First-principles data

| Crystal | Space group | Functional | Density of states within about 0.2 eV of the Fermi level [states/eV per atom] |
|---|---|---|---|
| Cu₂CaSi₂ | I4/mmm | PBE | 0.296 |